Simulation summary

Bi1 Ca2 K2 Sb1 (P4mm, No. 99) | HSE06 hybrid DFT | unit cell volume (6 atoms): 241.2 Å³
Ge1 Ni1 Ru1 Si1 (P2$_1$, No. 4) | DFT (PBEsol) | unit cell volume: 101.3 Å³ | number of formula units Z: 2 | volume per atom: 12.66 Å³